Calculated properties

Ca in Ag at 700 K by DFT-r2SCAN => segregation free energy at grain boundaries (ΔF_seg) -0.444 eV, segregation energy at the most favourable site -0.700 eV, lattice volume expansion per solute atom 10.4 Å3